{"formula": "In2GaSb3", "sg": "Pm", "xc": "MACE-MPA-0 (machine-learned potential)", "cell volume V (Z = 2) [Å³]": 407.1}
{"formula": "Ra2PtO2", "sg": "I4/mmm", "xc": "r2SCAN", "cell volume V [Å³]": 220.4, "number of formula units Z": 2}
{"formula": "ZrSnS4", "sg": "P2/m", "xc": "PBE+D3(BJ)", "cell volume V [Å³]": 132.9, "number of formula units Z": 1, "volume per atom [Å³]": 22.15}
{"formula": "Zn3As2S2Cl8", "sg": "C2/m", "xc": "PBEsol", "cell volume V (30 atoms) [Å³]": 807.9, "volume per atom [Å³]": 26.93}